Simulation summary

vdW-DF3-opt1 run on intermetallic Hf2Pd (#140) finished: density of states within about 0.2 eV of the Fermi level = 1.132 states/eV per atom
LDA run on SiSe2F5 (C2/m), +2.25% shear strain between [100] and [010] finished: density of states within about 0.2 eV of the Fermi level = 0.126 states/eV per atom
OFR2 run on PdIn5 (P4/mmm), -0.75% uniaxial strain along [110] finished: density of states within about 0.2 eV of the Fermi level = 0.386 states/eV per atom
TM run on intermetallic ScMnPt2(100) slab (#139), t_film = 8.2 Å finished: density of states within about 0.2 eV of the Fermi level = 0.646 states/eV per atom, spin polarisation near the Fermi level = -8.20 %, largest spin moment on one atom = 4.202 μB